Simulation summary

SCAN run on tetrahedrite Cu₁₂Sb₄S₁₃ finished: net moment per formula unit = 1.97 μB
DFT-r2SCAN run on CuAlF₆ in R3̄ finished: net magnetic moment per f.u. = 2.0 Bohr magnetons
DFT-PBEsol run on HfCrTiN₃ in Imm2 (remark: another spin order may be lower) finished: net magnetic moment = 1.95 μB per formula unit
r²SCAN+rVV10 run on MnCo₂In₃ in Cmmm (remark: another spin order may be lower) finished: total spin moment = 6.10 μB/formula unit
DFT-r2SCAN run on Hf₂FeTe in P6₃/mmc (remark: the magnetic order is undecided) finished: magnetic moment = 0.00 μB/formula unit
DFT-HSE06 run on rubidium hexafluorogermanate in P3̄m1 finished: magnetic moment = 0.00 μB/formula unit
DFT-r2SCAN run on Lu₂InGa₃O₉ in P6₃cm finished: magnetic moment per formula unit = 0.00 μB
PW91 run on TiNbO₄ in I4̄m2 finished: total magnetic moment per formula unit = 0.63 μB
DFT-PBE run on Co₅Ge₂Si₃ in P4/mmm (remark: another spin order may be lower) finished: magnetic moment = 3.08 μB/formula unit
DFT (LDA) run on Fe₅BSi₂ in I4/mcm (remark: other calculations of this phase find no net moment) finished: net moment per formula unit = 7.46 μB
DFT-r2SCAN run on Cs₆Ge₂O₇ in P2₁/c finished: net magnetic moment = 0.00 μB/formula unit
r²SCAN+U run on CrNbO4 in P2/c finished: magnetic moment = 0.00 μB per formula unit
r²SCAN+rVV10 run on wurtzite gallium arsenide finished: total magnetic moment = 0.00 μB per formula unit
DFT-r2SCAN run on SrCu₂In₃ in P6/mmm finished: magnetic moment per formula unit = 0.00 μB
DFT-r2SCAN run on Rh2Sb in Fm-3m finished: net moment per formula unit = 0.00 μB
DFT-HSE06 run on MnSnF₆ in P1̄ finished: net magnetic moment = 0.00 μB/formula unit
DFT-r2SCAN run on HoFe₃C₂ in P6/mmm (remark: another spin order may be lower) finished: total magnetic moment = 6.78 μB per formula unit
DFT-r2SCAN run on HfNi₆Pd₄ZnAl₈ in I4̄ finished: magnetic moment = 0.00 μB/formula unit
DFT-r2SCAN run on sodium tetrachlorobismuthate in I4₁/a finished: total magnetic moment = 0.00 μB per formula unit
r²SCANh run on PbGe₅₁ in R3 finished: magnetic moment = 0.00 μB/formula unit
r²SCAN+U run on Li2FeO3 in Immm finished: total spin moment = 0.00 μB/formula unit
DFT-PBE run on Ta3W2Co3B in P63/mcm finished: magnetic moment per formula unit = 0.00 μB
DFT-r2SCAN run on HfTi₄N₆ in C2/m finished: total magnetization = 0.00 μB per formula unit
r²SCAN+rVV10 run on LiReAl in P4/nmm finished: magnetic moment = 0.00 μB per formula unit